{"compound": "potassium hexafluoronickelate(IV) (K2NiF6)", "space_group": "Fm-3m", "method": "r²SCAN+U", "vibrational entropy (50 K) [J/(mol K)]": 27.0, "vibrational entropy (100 K) [J/(mol K)]": 80.1, "vibrational entropy (200 K) [J/(mol K)]": 170.1, "vibrational entropy (298 K) [J/(mol K)]": 238.5, "vibrational entropy (600 K) [J/(mol K)]": 379.8, "vibrational entropy (1000 K) [J/(mol K)]": 490.5}
{"compound": "Y8PdGe3Te4", "space_group": "R-3m", "method": "r²SCAN+rVV10", "energy above hull [meV/atom]": 57, "cohesive energy [eV/atom]": 5.18, "states at Fermi level [per eV per atom]": 0.43, "unenhanced Sommerfeld coefficient [mJ/(mol K²)]": 16.3, "density [g/cm³]": 5.90, "formation energy with spin-orbit coupling [eV/atom]": -1.339}
{"compound": "ZnMn10N8", "space_group": "C2/m", "method": "r2SCAN", "energy above hull [meV/atom]": 75, "cohesive energy [eV/atom]": 4.27, "states at Fermi level [per eV per atom]": 0.35, "unenhanced Sommerfeld coefficient [mJ/(mol K²)]": 15.4, "density [g/cm³]": 6.17}
{"compound": "Co3AsO8", "space_group": "R-3m", "method": "PBEsol+DMFT", "electronic heat capacity coefficient γ [mJ/(mol K²)]": 128.8}